Calculated properties

* SnAgBaTe₃ (space group P2₁/m): r2SCAN+rVV10 EFG tensor eigenvalue V_zz for Ag 2.15 ×10²¹ V/m², Ag-site field-gradient asymmetry parameter 0.43, EFG tensor eigenvalue V_zz for Ba 3.91 ×10²¹ V/m², Ba-site field-gradient asymmetry parameter 0.33, magnitude of the Ba quadrupole coupling constant 22.3 MHz, frequency of the uppermost Ba NQR line 11.4 MHz